First-principles data

r²SCAN predicts that tetragonal Li₂CaLuF₈ [I4̄] has an energy above hull (E_hull) of 67 meV per atom, a cohesive energy (E_coh) of 4.91 eV atom⁻¹, a DOS(E_F) of 0.78 per eV per atom, an unrenormalised electronic heat capacity coefficient of 22.0 mJ/(mol K²) and a ρ of 4.48 g/cm³.

r²SCAN predicts that PrNiGe [Pnma] has an energy above hull (E_hull) of 55 meV per atom, a DOS(E_F) of 0.90 per eV per atom, an unrenormalised electronic heat capacity coefficient of 6.33 mJ/(mol K²) and a ρ of 7.77 g/cm³.

r2SCAN+rVV10 predicts that monoclinic Pu₂Br₅ [P2₁/m] has an energy above hull (E_hull) of 0.0 meV per atom, a cohesive energy (E_coh) of 4.05 eV atom⁻¹, a DOS(E_F) of 0.86 per eV per atom, an unrenormalised electronic heat capacity coefficient of 14.21 mJ/(mol K²), a ρ of 6.75 g/cm³ and an energy of formation including the spin-orbit interaction of -1.867 eV atom⁻¹.

r²SCAN gives orthorhombic Ba₄In₃Si [Pmm2] an energy above hull (E_hull) of 39 meV per atom, a cohesive energy (E_coh) of 3.03 eV atom⁻¹, a DOS(E_F) of 0.24 per eV per atom, an unrenormalised electronic heat capacity coefficient of 4.48 mJ/(mol K²) and a ρ of 4.86 g/cm³.

r²SCAN predicts that tetragonal Ba₂Rh₃IrGe₄ [P4̄m2] has an energy above hull (E_hull) of 0.0 meV per atom, a cohesive energy (E_coh) of 5.10 eV atom⁻¹, a DOS(E_F) of 0.22 per eV per atom, an unrenormalised electronic heat capacity coefficient of 5.1 mJ/(mol K²), a ρ of 8.29 g/cm³ and an energy of formation including the spin-orbit interaction of -0.789 eV atom⁻¹.

r²SCAN predicts that orthorhombic Sc₃Ni₃Al [Cmcm] has an energy above hull (E_hull) of 29 meV per atom, a cohesive energy (E_coh) of 4.76 eV atom⁻¹, a DOS(E_F) of 0.57 per eV per atom, an unrenormalised electronic heat capacity coefficient of 9.38 mJ/(mol K²) and a ρ of 4.96 g/cm³.

r²SCAN gives AuNbS3 [Cmcm] an energy above hull (E_hull) of 53 meV per atom, a cohesive energy (E_coh) of 4.48 eV atom⁻¹, a DOS(E_F) of 0.019 per eV per atom, an unrenormalised electronic heat capacity coefficient of 0.20 mJ/(mol K²), a ρ of 6.86 g/cm³ and an energy of formation including the spin-orbit interaction of -0.723 eV atom⁻¹.

r²SCAN gives tetragonal EuNi₂Sb₂ [I4/mmm] an energy above hull (E_hull) of 24 meV per atom, a cohesive energy (E_coh) of 3.91 eV atom⁻¹, a DOS(E_F) of 0.56 per eV per atom, an unrenormalised electronic heat capacity coefficient of 6.55 mJ/(mol K²), a ρ of 8.30 g/cm³ and an energy of formation including the spin-orbit interaction of -0.595 eV atom⁻¹.

r²SCAN predicts that pure Pd₅Pb₃ has a relative volume change upon formation from the pure elements of -9.77 %, a formation energy relative to the pure elements of -232.64 kJ/mol, a ΔE vs. competing phases of -4.56 kJ/mol, a Young's modulus of 82.400 GPa, a bulk modulus B of 111.5 GPa and a modulus of rigidity (G) of 29.9 GPa.

r²SCAN gives monoclinic La₆Ag₂C [P2₁/c] an energy above hull (E_hull) of 12 meV per atom, a cohesive energy (E_coh) of 4.29 eV atom⁻¹, a DOS(E_F) of 0.96 per eV per atom, an unrenormalised electronic heat capacity coefficient of 20.43 mJ/(mol K²) and a ρ of 6.36 g/cm³.

r²SCAN gives RbZn13 [Fm-3c] an energy above hull (E_hull) of 0.0 meV per atom, a cohesive energy (E_coh) of 1.50 eV atom⁻¹, a DOS(E_F) of 0.14 per eV per atom, an unrenormalised electronic heat capacity coefficient of 4.6 mJ/(mol K²) and a ρ of 6.82 g/cm³.

PBEsol+DMFT gives hexagonal vanadium antimonide (VSb) [P6/mmm] a Sommerfeld constant of 7.306 mJ/(mol K²).

r²SCAN gives tetragonal SrMgSbF [P4/nmm] a Cv (T = 50 K) of 30.4 J/(mol K), a Cv (T = 100 K) of 63.2 J/(mol K), a Cv (T = 200 K) of 87.2 J/(mol K), a Cv (T = 298 K) of 93.6 J/(mol K), a Cv (T = 600 K) of 98.0 J/(mol K) and a Cv (T = 1000 K) of 99.2 J/(mol K).

r2SCAN+rVV10 gives rhombohedral Na₂TeBr₆ [R3̄] a Cv (T = 50 K) of 112.5 J/(mol K), a Cv (T = 100 K) of 178.2 J/(mol K), a Cv (T = 200 K) of 210.6 J/(mol K), a Cv (T = 298 K) of 217.8 J/(mol K), a Cv (T = 600 K) of 223.2 J/(mol K) and a Cv (T = 1000 K) of 224.1 J/(mol K).

r²SCAN predicts that orthorhombic Sc₂Ni₂Ge₃ [Cmcm] has an energy above hull (E_hull) of 16 meV per atom, a cohesive energy (E_coh) of 4.86 eV atom⁻¹, a DOS(E_F) of 0.45 per eV per atom, an unrenormalised electronic heat capacity coefficient of 7.35 mJ/(mol K²) and a ρ of 6.42 g/cm³.

PBEsol+DMFT gives beta-TiIr [Pm3̄m] a Sommerfeld constant of 9.406 mJ/(mol K²).